{"compound": "Ag5MgSr", "space_group": "I-4m2, no. 119", "method": "r2SCAN+D4", "unit cell volume (Z = 2) [Å³]": 285.9, "volume per atom [Å³]": 20.42}